Calculated properties

- CaMn2(P2O7)2 (P1): r2SCAN+U cell volume V (21 atoms) 254.7 Å³, volume per atom 12.13 Å³
- NbFeRh2 (I4/mmm): r²SCAN volume of the unit cell (8 atoms) 115.3 Å³
- ZrV5 (Cmmm): r²SCAN volume of the conventional unit cell (Z = 2) 177.9 Å³
- CrV2O6 (P42/mnm): r2SCAN+U volume of the conventional unit cell (18 atoms) 175.9 Å³
- rhombohedral BaBiO3 (R-3): PET-MAD-S 1.6 (machine-learned potential) volume of the unit cell (hexagonal axes, Z = 6) 495.6 Å³, volume per atom 16.52 Å³
- AgCuPtSn (F-43m): GGA-PBE volume of the conventional unit cell 268.9 Å³, number of atoms in the cell 16
- TaMoRu3Pt3 (P-6m2): OFR2 volume of the unit cell 116.7 Å³, number of atoms in the cell 8
- CsCl-type cesium bromide: GGA-PBEsol cell volume 76.34 Å³, number of formula units Z 1
- CsRbMgFeH6 (P3m1): GGA-PBEsol volume of the unit cell (Z = 1) 153.6 Å³
- ZrTaW4 (P63mc): EAM (force field) cell volume V 217.7 Å³, number of atoms in the cell 12, volume per atom 18.14 Å³
- MgZnCdO3 (Cm): SevenNet-l3i5 (machine-learned potential) conventional cell volume 331.1 Å³, number of formula units Z 4
- rock-salt AlSb (Fm-3m): r²SCAN cell volume V 188.5 Å³, number of atoms in the cell 8, volume per atom 23.56 Å³
- Gd3AlO6 (Cmc2_1): r2SCAN+rVV10 volume of the unit cell (Z = 4) 540.0 Å³, volume per atom 13.50 Å³
- Li5Rh2AlSi2 (R3m): r²SCAN cell volume (hexagonal axes) 396.0 Å³, number of formula units Z 3
- NiAs-type titanium(II) sulfide: GGA-PBEsol volume of the unit cell 57.04 Å³, number of formula units Z 2
- LaYMn2Ru2P4 (C222): MS0 unit cell volume (20 atoms) 313.1 Å³
- Ba3TeO6 (I41/a): r2SCAN+rVV10 unit cell volume 2605 Å³, number of atoms in the cell 160
- Nb3InBi (R-3m): r2SCAN+rVV10 volume of the conventional unit cell (hexagonal axes, Z = 6) 647.1 Å³
- BaCuH3 (Pm-3m): r2SCAN+rVV10 volume of the unit cell 58.90 Å³, number of atoms in the cell 5
- CdCN2 (R-3m): r²SCAN cell volume (hexagonal axes) 159.7 Å³, number of formula units Z 3, volume per atom 13.31 Å³
- Ba4Ni3Cr(P2O7)4 (P1): r2SCAN+U conventional cell volume 604.6 Å³, number of formula units Z 1
- LiSrInO3 (P2_1/m): r²SCAN cell volume 156.4 Å³, number of formula units Z 2
- Sb (Pm-3m): PBEsol+D3(BJ) cell volume V 27.39 Å³, number of atoms in the cell 1, volume per atom 27.39 Å³
- Hg2Zn3S4Se (R3m): PET-OMAD-S (machine-learned potential) volume of the conventional unit cell (hexagonal axes) 664.5 Å³, number of formula units Z 3
- TaNbSn (I4mm): SOGGA unit cell volume 111.1 Å³, number of formula units Z 2
- Ba3As2O8 (R-3m): HSE volume of the unit cell (hexagonal axes) 620.4 Å³, number of formula units Z 3, volume per atom 15.91 Å³
- Hg3Cd2S5 (R-3m): GGA-PBEsol conventional cell volume (hexagonal axes) 606.0 Å³, number of atoms in the cell 30, volume per atom 20.20 Å³
- Na2VIO7 (Pmna): r2SCAN+U conventional cell volume (44 atoms) 667.5 Å³
- Cu2InSbS4 (Cm): r2SCAN+rVV10 unit cell volume 672.3 Å³, number of formula units Z 4
- Ta3In (Cmmm): GGA-PBEsol cell volume (Z = 2) 147.6 Å³
- MgHg(SeO3)2 (P21/c): r²SCAN volume of the unit cell 277.0 Å³, number of atoms in the cell 20, volume per atom 13.85 Å³
- Hf2TiS4Se2 (Cm): rev-vdW-DF2 volume of the unit cell 394.9 Å³, number of formula units Z 2